Simulation summary

K₂TlInCl₈ (space group I4̄) / r²SCAN+rVV10 / energy of formation: -1.59 eV per atom